1. IrCa2C2 in P-3m1: r2SCAN imaginary dielectric function ε2 (interband only) at 0.5 eV 5.0, imaginary dielectric function ε2 (interband only) at 0.75 eV 6.6, imaginary dielectric function ε2 (interband only) at 1 eV 9.1, imaginary dielectric function ε2 (interband only) at 1.25 eV 7.2, imaginary dielectric function ε2 (interband only) at 1.5 eV 15, imaginary dielectric function ε2 (interband only) at 2 eV 6.8
2. CrF2 in P2_1/c: r²SCAN+U electron effective mass m* 3.10 m₀
3. AuNiY(001) in P2_1/c, 6.8 Å slab: r2SCAN mean nearest-neighbour (NN) spacing 2.548 Å, separation of the film's two opposite outermost atomic planes 5.957 Å, minimum nearest-neighbour distance 2.306 Å
4. HfZr2N4 in Cmcm, electrons: r²SCAN with spin–orbit coupling (remark: The undoped crystal's own electrons and holes change the coefficient by 10 μV/K or more up to 10¹⁸ per cm³ at 300 K, up to 10¹⁹ at 600 K and up to 10²⁰ at 900 K, and the second set's often at heavier doping and lower temperature too. Those values hang on the gap, and on giving electrons and holes the same relaxation time. r2SCAN usually makes a gap too narrow. HSE06 gives these bands a gap of 0.71 eV) thermoelectric power at 900 K and a carrier density of 1e+18 cm⁻³ -58 μV K⁻¹, thermoelectric power at 900 K and a carrier density of 1e+19 cm⁻³ -101 μV K⁻¹, thermoelectric power at 900 K and a carrier density of 1e+20 cm⁻³ -187 μV K⁻¹, thermoelectric power at 900 K and a carrier density of 1e+21 cm⁻³ -72 μV K⁻¹
5. rutile (TiO2), Mg–Ga complex (Mg_Ti–Ga_Ti): r2SCAN (remark: sensitive to the host's soft mode; Ga_Ti–Mg_Ti(0) may not be converged) metastable acceptor ionization energy (-/0) -0.21 eV
6. hexagonal GaN(10-10)/zircon-type YVO4(110) interface: r²SCAN+rVV10 work of interfacial separation 1.06 J/m2, shortest nearest-neighbor distance across the interface 1.86 Å, interface dipole -0.855 eV
7. MnPd5P in P4/mmm: r2SCAN unscreened Drude plasma energy 4.64 eV, minimum unscreened ħω_p over polarizations 4.46 eV, localised surface plasmon Q factor (−ε1/ε2) for 633 nm light 0.02, solar absorptivity of the opaque material 41 %, light transmittance τv of a 10 nm layer 19 %, hyperbolic bandwidth 0.00 eV
8. SrRh2As2 in P21/c: r2SCAN free-carrier plasma frequency 2.46 eV, Fermi-surface rms average of vF 3.81 ×10⁵ m/s, product of resistivity and mean free path 33.3 ×10⁻¹⁶ Ω m², lowest plasma frequency ωp 1.71 eV, Drude plasma energy (maximum over directions) 3.50 eV, resistivity–mean free path product along the best axis 17.3 ×10⁻¹⁶ Ω m²